Within r2SCAN, quasi-harmonic to first order, at constant pressure, with the electrons' part, if any, Ti4GaC2 (Cmcm) is found to have a r2SCAN-calculated heat capacity Cp at 300 K of 142.1 J/(mol K).

DyMnGe (Pnma) was studied in r2SCAN, where its hull distance equals 0.0 meV/atom, its N(EF) equals 0.84 per eV per atom, its unenhanced Sommerfeld coefficient γ equals 5.91 mJ/(mol K²), its volumetric mass density equals 8.14 g/cm³ and its total moment (4f moments not included) equals 0.00 μB per formula unit.

When Li2O (cubic, Fm-3m) is measured, the standard entropy is 38 J/(mol K). Within r2SCAN, Li2O (P4_2/mnm) is found to have a vib. entropy (50 K) of 0.9 J/(mol K), a vib. entropy (100 K) of 5.7 J/(mol K), a vib. entropy (200 K) of 22.5 J/(mol K), a vib. entropy (298 K) of 40.5 J/(mol K), a vib. entropy (600 K) of 83.4 J/(mol K) and a vib. entropy (1000 K) of 119.4 J/(mol K).

NiPtP4 (P2_1/c) (element: Pt) was studied in r2SCAN, harmonic, where its upper edge divided by lower edge of the lowest-frequency gap in the r2SCAN phonon spectrum (set to 1 without a gap) equals 1.03, its r2SCAN zero-point vibrational energy equals 56.4 meV/atom, its S_vib(298 K, r2SCAN) equals 120.0 J/(mol K), its mean vibration frequency of platinum atoms with the r²SCAN meta-GGA equals 159 cm-1, its r²SCAN average force constant of platinum equals 342 N/m and its one-dimensional root-mean-square displacement of platinum at 0 K from r2SCAN equals 0.025 Å.

Within r2SCAN, La5B3O13 (P6_3/m) is found to have a hull distance of 108 meV/atom, a cohesive energy per atom of 6.76 eV/atom, a N(EF) of 0.51 per eV per atom, an unenhanced Sommerfeld coefficient γ of 25.4 mJ/(mol K²) and a volumetric mass density of 5.80 g/cm³.

Ba2Bi2O2S3 (C2/m) was studied in r2SCAN+rVV10, where its isochoric molar heat capacity at 50 K equals 79.2 J/(mol K), its isochoric molar heat capacity at 100 K equals 140.4 J/(mol K), its isochoric molar heat capacity at 200 K equals 189.0 J/(mol K), its isochoric molar heat capacity at 298 K equals 206.1 J/(mol K), its isochoric molar heat capacity at 600 K equals 219.6 J/(mol K) and its isochoric molar heat capacity at 1000 K equals 222.3 J/(mol K).

Within PET-OMAD-S (machine-learned potential), TaIrGe (F-43m) is found to have a lowest ω_opt(Γ) (< 0 if imaginary) of 176.2 cm-1, an isotropically averaged linear thermal expansion coefficient (TEC) at 300 K of 4.252 ppm/K, a Grüneisen constant γ at 300 K of 1.232, a CP(T = 300 K) of 71.43 J/(mol K) and an entropy at 298.15 K of 103.59 J/(mol K).

anti-CdI2-type Ti2O (P-3m1) (-2% uniaxial strain along [1-100]) was studied in PBEsol+DMFT, where its γ equals 3.156 mJ/(mol K²).

Within r2SCAN+rVV10, AuAlBr5 (C2/c) is found to have a hull distance of 60 meV/atom, a cohesive energy per atom of 2.86 eV/atom, a N(EF) of 0.06 per eV per atom, an unenhanced Sommerfeld coefficient γ of 0.91 mJ/(mol K²), a volumetric mass density of 4.76 g/cm³ and a SOC-corrected formation energy of -0.710 eV/atom.

Pt3Ni2Au (P4/mmm) (at 10 GPa) was studied in PBEsol+DMFT, where its γ equals 35.730 mJ/(mol K²).

Within PBEsol+DMFT, Sr2Ni3P4 (P-4m2) is found to have a γ of 13.158 mJ/(mol K²).

ordered ZnIn0.5Al0.5 (R-3m) was studied in r2SCAN, where its hull distance equals 119 meV/atom, its cohesive energy per atom equals 2.12 eV/atom, its N(EF) equals 0.27 per eV per atom, its unenhanced Sommerfeld coefficient γ equals 1.26 mJ/(mol K²) and its volumetric mass density equals 6.28 g/cm³.